First-principles data

1. amorphous C₆₃H₂₂Si₈N₇ (ρ = 1.987 g/cm³): r2SCAN+rVV10 (remark: a learned potential made the glass) phonon heat capacity C_v(500 K) in the harmonic approximation 1.35 kJ/(kg K), phonon heat capacity C_v(600 K) in the harmonic approximation 1.51 kJ/(kg K)
2. Ni₇Ta in Fm-3m: DFT-PBEsol magnetization M 0.11 μB per atom